Simulation summary

HfTi2CN2 (C2/m) / r2SCAN meta-GGA / density: 8.27 g/cm³ / energy above competing phases: 40 meV/atom / cohesive energy: 7.14 eV/atom / states at Fermi level: 0.34 per eV per atom
SbSeS glass (atomic ratio Sb:Se:S = 11:82:7) / r²SCAN+rVV10 (remark: a learned potential made the glass) / density: 4.40 g/cm³
CaVO3 (P21/c) / r²SCAN+U / density: 4.29 g/cm³ / energy above competing phases: -6 meV/atom; vs experiment: CaVO3 (perovskite type, Pnma): density 4.291 g/cm³ (X-ray cell volume)
HfTi2O (Cmmm) / r2SCAN meta-GGA / density: 8.31 g/cm³ / energy above competing phases: -45 meV/atom / cohesive energy: 6.20 eV/atom / states at Fermi level: 0.48 per eV per atom
CuCoInO4 (P21/c) / r²SCAN+U / density: 6.22 g/cm³ / energy above competing phases: 74 meV/atom
rhombohedral F$_{6}$ScTl (R$\bar{3}$) / DFT (PBEsol) / density: 4.771 g/cm³ / mean distance to the nearest neighbour: 2.035 Å / lattice constant a: 5.479 Å / lattice constant c: 14.59 Å / mean distance from the Sc site to its 6 nearest neighbours: 2.016 Å
hexagonal N$_{8}$Ta$_{3}$Ti$_{2}$W$_{2}$ (P6$_{3}$/mmc) / r2SCAN meta-GGA / density: 11.59 g/cm³ / cohesive energy: 6.89 eV/atom / states at Fermi level: 0.40 per eV per atom
orthorhombic Cu$_{5}$Si$_{3}$Y (Cmcm) / r2SCAN meta-GGA / density: 6.22 g/cm³ / energy above competing phases: 95 meV/atom / cohesive energy: 4.47 eV/atom / states at Fermi level: 0.37 per eV per atom